When Cs4RbNaAs2 (space group #187) is calculated with HSE06, the calculated direct band gap is 0.77 eV and the calculated electronic band gap E_g with SOC included is 0.38 eV.
When Mg4Sn (space group #74) is calculated with r²SCAN, the interband imaginary permittivity ε″ at 3 eV is 6.7 and the interband imaginary permittivity ε″ at 5 eV is 1.1.
When a vertical MoTeSe/MoSe2 heterostructure of monolayers is calculated with r²SCAN+rVV10 with HSE06 band edges, the E_c(MoTeSe) - E_c(MoSe2) is -0.333 eV.
We ran r²SCAN on MgCdZn2Se4 (space group #121) and found that its refractive index n_⊥ for polarisation normal to c is 2.402 and its index of refraction for c-polarized light is 2.400.
When Fe2ZrAl (space group #225) is calculated with r²SCAN, the real part of the dielectric constant at a wavelength of 633 nm is 3.2 and the imaginary dielectric function ε_2(633 nm) is 16.
When YRhC2 (space group #38) (-1% uniaxial strain along [010]) is calculated with GGA-PBEsol (remark: without LO-TO splitting), the highest Γ-point phonon frequency is 1414 cm⁻¹.
When CaIn4BiSb (space group #8) is calculated with LDA, the V/N is 25.9 Å³ per atom.
We ran r²SCAN on AgMn2Se4 (space group #10) and found that its saturation magnetization is 0.53 T and its electron spin polarisation at ε_F is 100 %.
When ZrPtAl5 (space group #123) is calculated with r²SCAN, the Zr 4d PDOS per atom integrated over occupied states is 3.5, the barycentre of the filled part of the Zr 4d band referenced to the Fermi energy is -2.79 eV, the Pt 5d PDOS per atom integrated over occupied states is 9.0, the barycentre of the filled part of the Pt 5d band referenced to the Fermi energy is -5.37 eV, the Al 3p PDOS per atom integrated over occupied states is 2.1 and the barycentre of the filled part of the Al 3p band referenced to the Fermi energy is -4.20 eV.
We ran r²SCAN+rVV10 shifted to the HSE06 gap on Rb2NaLiSe2 (space group #72) and found that its refractive index extrapolated to infinite wavelength is 1.96, its high-frequency dielectric constant is 3.82, its 589 nm refractive index is 2.04, its birefringence Δn at long wavelengths is 0.016, its refractive-index anisotropy at 589 nm is 0.019 and its V_d is 14.
When La3Pd2B2N3 (space group #139) is calculated with r²SCAN, the plasma frequency is 4.04 eV, the root-mean-square Fermi velocity is 5.02 ×10⁵ m/s, the interconnect figure of merit ρλ is 16.1 ×10⁻¹⁶ Ω m², the minimum plasma frequency is 3.12 eV, the highest plasma frequency ω_p in any direction is 4.42 eV and the resistivity × MFP along the best axis is 12.9 ×10⁻¹⁶ Ω m².
We ran r²SCAN+U on Fe2O(PO4) (space group Pnma) and found that its calculated direct band gap is 1.43 eV.
We ran r²SCAN on EuZn2Ge2 (space group #129) and found that its one-dimensional rms displacement of Eu atoms at 0 K is 0.039 Å, its one-dimensional rms displacement of Zn atoms at 0 K is 0.048 Å and its one-dimensional rms displacement of Ge atoms at 0 K is 0.044 Å.
We ran SevenNet-0 (machine-learned potential) on PdCuTe2Se2 (space group P2/m) (1 + 1 superlattice) and found that its formation energy from the elements is -0.19 eV atom⁻¹.
We ran r²SCAN+rVV10 on NiB12H12 (space group #15) and found that its DOS effective mass m_d* of the conduction band is 8.4 mₑ, its electron effective density of states (Nc) at 300 K is 6.1e+20 cm^-3, its ΔE to next CB (same spin) is 0.00 eV, its separation between the spin-up and spin-down conduction band minima is 3.70 eV, its m_h* is 4.4 mₑ and its density of states effective mass of holes is 4.7 mₑ.
We ran PET-OMat-S+D3(BJ) (machine-learned potential) on PbSi4C5 (space group R3m) and found that its softest optical mode frequency at q = 0 (negative if unstable) is 71.19 cm⁻¹, its Tr(κ_L)/3 at 300 K is 100.2 W/mK, its phonon thermal conductivity perpendicular to the c-axis at 300 K is 138.4 W/mK, its κ_ph ∥ c at 300 K is 23.82 W/mK and its average lattice thermal conductivity of the isotopically pure crystal at 300 K is 107.9 W/mK.